{"formula": "NiCu₂Tl₂F₆", "sg": "C2/m", "xc": "r²SCAN+U", "energy above hull (E_hull) [meV/atom]": 120, "density ρ [g/cm³]": 7.17, "DFT+SOC formation energy [eV/atom]": -1.711}
{"formula": "W₂SrBaO₈", "sg": "I-4m2", "xc": "r2SCAN", "energy above hull (E_hull) [meV/atom]": 58, "cohesive energy Ec [eV/atom]": 6.37, "density ρ [g/cm³]": 5.50, "DFT+SOC formation energy [eV/atom]": -2.816}
{"formula": "ReKH₂Br₈", "sg": "P-1", "xc": "r²SCAN+rVV10", "energy above hull (E_hull) [meV/atom]": 33, "cohesive energy Ec [eV/atom]": 2.71, "density ρ [g/cm³]": 4.16, "DFT+SOC formation energy [eV/atom]": -0.582}
{"formula": "RhYH₆", "sg": "R-3m", "xc": "r2SCAN", "energy above hull (E_hull) [meV/atom]": 0.0, "cohesive energy Ec [eV/atom]": 3.40, "density ρ [g/cm³]": 5.00}